Calculations on CuPt-type GaSb$_{0.5}$As$_{0.5}$ (1/1 superlattice) with r2SCAN yield an electronic DOS in a window of about ±0.4 eV centered on the Fermi energy of 0.033 states/eV per atom.
Calculations on Mg$_{3}$TeSe$_{2}$ (space group Cc, monoclinic) with r2SCAN+rVV10 yield an average Bader volume per Mg atom of 7.1 Å3, an average Bader volume per Te atom of 55.6 Å3 and an average Bader volume per Se atom of 46.5 Å3.
Calculations on Ca$_{6}$Zn$_{5}$Ge (space group Cmmm, orthorhombic) with r2SCAN yield a theoretical band gap E$_{g}$ of 0.00 eV.
With r2SCAN, we obtain for CoGa$_{4}$ (space group Im-3m, cubic) a magnetic moment at the Co site of 0.93 μB.